Calculated properties

CsRbBr2F4 (R-3m) was studied in PET-MAD-S 1.6 (machine-learned potential), where its volume of the unit cell (hexagonal axes) equals 535.5 Å³, its number of formula units Z equals 3 and its volume per atom equals 22.31 Å³. BaSrH3I (C2/m) was studied in PET-OMat-S (machine-learned potential), where its volume of the unit cell equals 531.3 Å³, its number of formula units Z equals 4 and its volume per atom equals 22.14 Å³.